## molybdenum selenide (MoSe3) (space group P21/c)
DFT-PBEsol results
volume of the conventional unit cell: 701.5 Å³
number of atoms in the cell: 32

## barium platinum oxide (Ba3Pt2O7) (space group Cc)
DFT-r2SCAN results
volume of the conventional unit cell: 1557 Å³
number of formula units Z: 8

## yttrium gold aluminum germanide (Y3AuAl3Ge2) (space group P-62m)
HSE03 results
unit-cell volume (9 atoms): 182.7 Å³

## FeSc2SiGe (space group C2/m)
DFT-PBEsol results
unit cell volume (Z = 4): 322.1 Å³
volume per atom: 16.11 Å³

## AlBN2 (space group R32)
rev-vdW-DF2 results
unit cell volume (hexagonal axes): 398.3 Å³
number of atoms in the cell: 36
volume per atom: 11.06 Å³

## W-Co-Be compound W6Co6Be (space group R-3m)
DFT-r2SCAN results
conventional cell volume (hexagonal axes): 481.6 Å³
number of formula units Z: 3

## TiEuO3Cl (space group C2/m)
DFT-r2SCAN results
unit-cell volume (Z = 4): 369.6 Å³
volume per atom: 15.40 Å³

## C38H32O4Si4 (space group P-1)
r²SCAN+rVV10 results
cell volume (Z = 1): 769.1 Å³

## VW2S4Te2 (space group P3m1)
rev-vdW-DF2 results
conventional cell volume (9 atoms): 184.5 Å³

## K2LuAgI6 (space group Fm-3m)
DFT-PBEsol results
unit cell volume (40 atoms): 1610 Å³

## Cs-Ti-Bi compound CsTi3Bi5 (space group P6/mmm)
LAK results
volume of the conventional unit cell (9 atoms): 300.3 Å³
volume per atom: 33.37 Å³

## Fe-Al-Sn compound Fe3Al4Sn6 (space group P63/mmc)
DFT-PBE results
unit cell volume (Z = 2): 488.0 Å³

## SrCd2Sb2 (space group C2/m)
DFT-r2SCAN results
volume of the unit cell: 308.0 Å³
number of formula units Z: 2
volume per atom: 30.80 Å³

## B31 NiSi
DFT-PBEsol results
cell volume V (8 atoms): 94.50 Å³

## Sc2LaNO2 (space group P-3m1)
HISS results
cell volume: 76.71 Å³
number of formula units Z: 1

## Ti-Cu-Ni compound Ti5CuNi2 (space group P42/mmc)
DFT-PBEsol results
volume of the unit cell: 223.1 Å³
number of atoms in the cell: 16

## titanium niobium nitride (Ti4NbN5) (space group Fmmm)
GFN1-xTB (tight binding) results
unit cell volume: 341.5 Å³
number of formula units Z: 4
volume per atom: 8.537 Å³

## In2Sb2PAs3 (space group Pmm2)
DFT-PBEsol results
unit-cell volume: 183.2 Å³
number of formula units Z: 1

## copper gallium bismuth antimonide (Cu6Ga2BiSb) (space group P-6m2)
DFT-r2SCAN results
unit cell volume: 167.7 Å³
number of formula units Z: 1

## C20H10N2 (space group P-1)
HSE06+D3 results
unit-cell volume: 657.8 Å³
number of atoms in the cell: 64
volume per atom: 10.28 Å³

## Hf4Ti4CN7 (space group Amm2)
DFT-PBEsol results
conventional cell volume (Z = 2): 338.9 Å³

## (PH4)Cl·3HF (space group P1)
r²SCAN+rVV10 results
unit-cell volume (12 atoms): 129.5 Å³
volume per atom: 10.79 Å³

## Ga4PBiSb2 (space group R3m)
DFT-PBEsol results
unit-cell volume (hexagonal axes): 650.3 Å³
number of atoms in the cell: 24
volume per atom: 27.10 Å³

## Y-Pt-Zn compound YPt4Zn (space group F-43m)
DFT-PBEsol results
unit cell volume: 414.5 Å³
number of formula units Z: 4

## TaRbSCl4 (space group C2)
DFT-PBEsol results
cell volume V: 386.6 Å³
number of formula units Z: 2
volume per atom: 27.61 Å³

## silver cadmium tin selenide (Ag2CdSnSe4) (space group Ama2)
DFT-PBEsol results
remark: doubtful: it relaxed to a cell whose proportions differ from the given one's by over 8%
unit cell volume: 874.2 Å³
number of formula units Z: 4
volume per atom: 27.32 Å³

## strontium ruthenium oxide (Sr3Ru2O7) (space group I4/mmm)
DFT-PBEsol results
cell volume (24 atoms): 309.1 Å³
volume per atom: 12.88 Å³

## tin silicide (SnSi7) (space group P3m1)
DFT-PBEsol results
unit cell volume: 172.4 Å³
number of formula units Z: 1

## Ag3HF2 (space group P-3m1)
DFT (LDA) results
volume of the unit cell (6 atoms): 70.83 Å³

## gallium aluminum nitride (Ga3AlN4) (space group R3m)
DFT-HSE06 results
cell volume V (hexagonal axes): 267.1 Å³
number of formula units Z: 3

## tungsten nickel boride (WNiB2) (space group Pnma)
DFT-r2SCAN results
volume of the unit cell: 145.3 Å³
number of atoms in the cell: 16

## Y-V-Ni compound Y4V5Ni3 (space group R-3m)
DFT-r2SCAN results
volume of the conventional unit cell (hexagonal axes): 656.3 Å³
number of atoms in the cell: 36
volume per atom: 18.23 Å³